Computed values

Within HSE06, SiC (P3m1) (uniaxial ε_[11-20] = +3%, ε⊥ = 0) is found to have a minimum optical phonon frequency ω_min at the Γ point (imaginary modes negative) of 169.3 cm⁻¹.